AuTa2 in I4/mcm
functional: PET-OMat-S (machine-learned potential)
cell volume V: 220.6 Å³
number of formula units Z: 4

SiWO5 in Amm2
functional: MACE-MPA-0 (machine-learned potential)
cell volume V: 168.2 Å³
number of formula units Z: 2
volume per atom: 12.01 Å³

SrSeO4 in I41/amd
functional: PET-OMAD-S (machine-learned potential)
cell volume V (Z = 4): 369.1 Å³

AlGaCa in P63/mmc
functional: GGA-PBEsol
cell volume V: 258.9 Å³
number of atoms in the cell: 12
volume per atom: 21.57 Å³

HfSi6C7 in R3m
functional: GFN1-xTB (tight binding)
cell volume V (hexagonal axes): 503.1 Å³
number of atoms in the cell: 42

TaHfN in P3m1
functional: PET-OMat-S (machine-learned potential)
cell volume V (3 atoms): 43.31 Å³

RbBO2 in R-3c
functional: r²SCAN
cell volume V (hexagonal axes, Z = 18): 1161 Å³

Mg2Ge3S3Se2 in R-3m
functional: r²SCAN
cell volume V (hexagonal axes, Z = 3): 606.7 Å³

ordered Sn0.1Si0.9 in I-4
functional: MS1
cell volume V: 427.8 Å³
number of atoms in the cell: 20

CuGaOTe in P3m1
functional: GGA-PBE
cell volume V (Z = 1): 78.44 Å³

Mg2HgS2Se in R3m
functional: HSE
cell volume V (hexagonal axes): 447.6 Å³
number of atoms in the cell: 18
volume per atom: 24.87 Å³

orthorhombic perovskite InLaO3
functional: SevenNet-0 (machine-learned potential)
cell volume V: 289.7 Å³
number of atoms in the cell: 20
volume per atom: 14.49 Å³